Formula & Symmetry & System & Functional & Remark & Result \\
\hline
tetragonal InAsS$_{4}$ & I$\bar{4}$ & S$_{\mathrm{As}}$ center & r2SCAN+rVV10 with HSE06 band edges & - & (0/1+) level relative to the valence band maximum 1.21 eV; (0/1+) level's depth below the conduction band minimum 1.73 eV; (1-/0) level relative to the valence band maximum 1.58 eV; (1-/0) level's depth below the conduction band minimum 1.36 eV \\
tetragonal scheelite LuNbO$_{4}$ & - & Mn$_{\mathrm{Nb}}$ center & HSE06 hybrid DFT & - & (1+/2+) level relative to the valence band maximum 0.07 eV; (1+/2+) level's depth below the conduction band minimum 5.28 eV; (0/1+) level relative to the valence band maximum 0.74 eV; (0/1+) level's depth below the conduction band minimum 4.62 eV; (1-/0) level relative to the valence band maximum 2.26 eV; (1-/0) level's depth below the conduction band minimum 3.09 eV \\
tetragonal Pb$_{3}$SnTe$_{4}$ & P4/mmm & V$_{\mathrm{Sn}}$ center & r2SCAN+rVV10 with HSE06 band edges & - & (1-/0) level relative to the valence band maximum 0.00 eV; (1-/0) level's depth below the conduction band minimum 0.65 eV; (2-/1-) level relative to the valence band maximum 0.00 eV; (2-/1-) level's depth below the conduction band minimum 0.65 eV \\
tetragonal ordered Mg$_{0.5}$Cd$_{0.5}$SiAs$_{2}$ & I$\bar{4}$ & In$_{\mathrm{Cd}}$ center & DD-RSH-CAM & - & (0/1+) level relative to the valence band maximum 1.92 eV; (0/1+) level's depth below the conduction band minimum 0.03 eV \\
amorphous GeO2 & - & interstitial H, mean over sites & HSE06 hybrid DFT & this method failed its lab check; a learned potential made the glass & (0/1+) level relative to the valence band maximum 4.28 eV; (0/1+) level's depth below the conduction band minimum 0.95 eV; (1-/0) level relative to the valence band maximum 3.94 eV; (1-/0) level's depth below the conduction band minimum 1.28 eV; (1-/1+) level relative to the valence band maximum 4.11 eV; (1-/1+) level's depth below the conduction band minimum 1.11 eV \\
trigonal Ge$_{3}$N$_{4}$ & P31c & As$_{\mathrm{Ge}}$ center, site 6c at 0.08 0.51 0 & DD-RSH-CAM & - & (1-/1+) level relative to the valence band maximum 3.91 eV; (1-/1+) level's depth below the conduction band minimum 0.61 eV \\
wurtzite GaN & P63mc & Sc on Ga's site next to interstitial F & r2SCAN meta-GGA & Sc_Ga–F_i(+1) can rearrange into a lower defect; Sc_Ga–F_i can rearrange into a lower defect; the host may rearrange around Sc_Ga–F_i(+1) & (1-/1+) level relative to the valence band maximum -0.03 eV \\
hexagonal ZnTe & P6$_{3}$mc & N$_{\mathrm{Te}}$ center & r2SCAN+rVV10 with HSE06 band edges & - & (1-/0) level relative to the valence band maximum 0.09 eV; (1-/0) level's depth below the conduction band minimum 2.26 eV \\
rhombohedral ordered Mg$_{0.5}$Zn$_{0.5}$Se & R3m & F$_{\mathrm{Se}}$ center, site 3a at 0 0 0.62 & r2SCAN+rVV10 with HSE06 band edges & further charges may be stable & (1-/1+) level relative to the valence band maximum 2.45 eV; (1-/1+) level's depth below the conduction band minimum 0.32 eV \\
orthorhombic Y$_{3}$O$_{4}$Br & Cmcm & H$_{\mathrm{i}}$ center & r2SCAN with HSE06 band edges & further charges may be stable & (1-/1+) level relative to the valence band maximum 3.96 eV; (1-/1+) level's depth below the conduction band minimum 1.81 eV \\
tetragonal CuInGeSe$_{4}$ & I$\bar{4}$ & V$_{\mathrm{In}}$ center & HSE06 hybrid DFT & further charges may be stable & (2-/1-) level relative to the valence band maximum 0.99 eV; (2-/1-) level's depth below the conduction band minimum 0.74 eV; (3-/2-) level relative to the valence band maximum 1.13 eV; (3-/2-) level's depth below the conduction band minimum 0.61 eV \\
monoclinic La$_{3}$YSe$_{6}$ & P2$_{1}$/c & V$_{\mathrm{Se}}$ center, site 4e at 0.26 0.68 0.08 & DD-RSH-CAM & - & (1+/2+) level relative to the valence band maximum 1.99 eV; (1+/2+) level's depth below the conduction band minimum 0.89 eV; (0/1+) level relative to the valence band maximum 2.36 eV; (0/1+) level's depth below the conduction band minimum 0.52 eV; (1-/0) level relative to the valence band maximum 2.64 eV; (1-/0) level's depth below the conduction band minimum 0.23 eV \\